Simulation summary

r2SCAN + SOC run on CaCu2F8 (I422), p-type conduction (remark: The undoped crystal's own electrons and holes change the coefficient by 10 μV/K or more up to 10¹⁸ per cm³ at 900 K, and the second set's often at heavier doping and lower temperature too. Those values hang on the gap, and on giving electrons and holes the same relaxation time. r2SCAN usually makes a gap too narrow. HSE06 gives these bands a gap of 3.84 eV; The holes are so heavy that they may hop rather than move in bands, which the calculation assumes) finished: Seebeck coefficient at 600 K (doping 1e+18 per cm³) = 855 μV/K, Seebeck coefficient at 600 K (doping 1e+19 per cm³) = 656 μV/K, Seebeck coefficient at 600 K (doping 1e+20 per cm³) = 458 μV/K, Seebeck coefficient at 600 K (doping 1e+21 per cm³) = 259 μV/K
HSE06 run on Cs2Rb3InCl6 (C2/m) finished: computed least direct gap = 4.54 eV, computed band gap with spin-orbit coupling = 4.37 eV
r2SCAN run on LaHfNbN3 (P21/m) finished: quadrupole coupling size (Hf) = 920 MHz, highest NQR line (Hf) = 196 MHz, field gradient Vzz (Nb) = -1.06 ×10²¹ V/m², field gradient's asymmetry (Nb) = 0.56, quadrupole coupling size (Nb) = 8.17 MHz, highest NQR line (Nb) = 1.33 MHz
r2SCAN+rVV10 with HSE06 band edges run on WO(P2O7) (C2/m), point defect Sb_W finished: unpaired electrons (charge 0) = 1, unpaired electrons (charge -1) = 0.00
HSE06 run on NdGeBO5 (P21/c) finished: electronic permittivity = 3.24, refractive index = 1.80, birefringence = 0.022, reflectance below the gap = 0.082, electronic polarisability = 9.71 Å³ per formula unit
r2SCAN+rVV10 run on Na2Pb(OH)6 (R-3) finished: energy of formation = -1.3 eV per atom
PBEsol run on YGe3 (Cmcm) finished: volume = 20 Å³ per atom
r2SCAN run on EuRu4Sb12 (Im-3) finished: site moments (Eu) = 6.87 μB, site moments (Ru) = -0.08 μB
HSE06 + SOC run on ordered Hg0.75Cd0.25S (I-42m), p-type conduction finished: highest power factor over relaxation time (300 K) = 14 ×10¹⁰ W/(m K² s), highest power factor over relaxation time (600 K) = 38 ×10¹⁰ W/(m K² s), highest power factor over relaxation time (900 K) = 68 ×10¹⁰ W/(m K² s)
r2SCAN run on KBaHg6 (P-6m2) finished: reflectance (450 nm) = 46 %, reflectance (550 nm) = 20 %, reflectance (633 nm) = 50 %, reflectance (650 nm) = 55 %
HSEsol run on LiGaSeS (I212121), +0.75% biaxial strain in the (001) plane finished: lowest optical phonon at the zone centre (negative if imaginary) = 89.41 cm⁻¹
HSE06 run on CaZrBi2 (R-3m), +2.4% uniaxial strain along [1-100], other dimensions held finished: computed band gap = 0.0 eV
r2SCAN run on TiGeO4 (Cmmm), (110) surface finished: surface energy = 1.1 J/m²
r2SCAN and r2SCAN+rVV10 run on CaSeO4·2H2O (C2/c) finished: highest polar longitudinal frequency = 3642 cm-1
r2SCAN run on stronadelphite (Sr5(PO4)3F), (0001) facet, outermost layer a half layer of Sr, subsurface 3 O finished: filled surface states above valence top = 0.19 eV, tensile surface stress averaged over directions = 0.3 N/m
AMSET without the carriers' screening of phonons (r2SCAN's bands fitted to HSE06's, with spin-orbit coupling) run on stannite Cu2CdSiTe4 finished: Seebeck coefficient with 10¹⁹ electrons per cm³ at 900 K by AMSET = -332 μV/K, rate at which polar phonons scatter electrons in the pure crystal at 900 K = 51.1 per ps
r2SCAN+rVV10 run on C7H5N4Tl (C2/c) finished: elastic constant (C44) = 3.0 GPa, elastic constant (C55) = 4.7 GPa, elastic constant (C66) = 6.0 GPa, elastic constant (C15) = 0.4 GPa, elastic constant (C25) = 1.9 GPa, elastic constant (C35) = 0.8 GPa
r2SCAN run on LiBaSmS3 (Pnma) finished: hole mass (along a) = 0.77 m_e, hole mass (along b) = 1.5 m_e, hole mass (along c) = 1.6 m_e
Boltzmann equation in r2SCAN run on BiMgO3 (R3) finished: share of the lattice thermal conductivity that is tunnelling between modes at 300 K by the Boltzmann equation in r2SCAN = 11.81 %, ratio of the best direction's lattice thermal conductivity to the worst's at 300 K by the Boltzmann equation in r2SCAN = 1.03, lattice thermal conductivity in its worst direction at 300 K by the Boltzmann equation in r2SCAN = 3.50 W/(m K), mean width of the phonons, as a share of their frequency, at 300 K by the Boltzmann equation in r2SCAN = 3.07 %, mean lattice thermal conductivity at 300 K by the Boltzmann equation in r2SCAN = 3.54 W/(m K)
r2SCAN+rVV10 run on K3FeS3 (P21/c) finished: mean Bader basin volume (K) = 21.8 Å³, mean Bader basin volume (Fe) = 11.8 Å³, mean Bader basin volume (S) = 36.5 Å³
r2SCAN+U run on Ta3W(PO4)6 (R3), at a temperature of 300 K finished: frequency below which heat is carried (50%) = 37 cm-1
PBEsol run on Hf2AlN MAX phase finished: net moment = 0.0 μB per atom
r2SCAN+U run on Cs2LiNpCl6 (Fm-3m) finished: energy above hull = 3 meV/atom, density = 3.95 g/cm³
r2SCAN run on Sr4PtO6 (R-3c), at a temperature of 300 K finished: lattice thermal conductivity = 3.7 W/(m K), isotopically pure lattice thermal conductivity = 3.7 W/(m K), lattice thermal conductivity in 100 nm grains = 2.8 W/(m K), lattice thermal diffusivity = 1.6 mm²/s, isochoric heat capacity = 2.35 MJ/(m³ K), heat capacity weighted anharmonic linewidth percent of frequency = 1.9